[r2SCAN+rVV10] K1 Nd1 Te2 (space group R-3m): hole mass (in the ab plane) = 0.40 m_e, hole mass (along c) = 2.0 m_e